Calculated properties

r2SCAN run on tetragonal Ti₄Pd₄Au (I4/mmm, tetragonal) finished: reflectivity (450 nm) = 54 %, reflectivity (550 nm) = 55 %, reflectivity (633 nm) = 53 %, reflectivity (650 nm) = 53 %
r2SCAN run on LaCu3Ru4O12 (Im-3) finished: reflectance at the dip = 23 %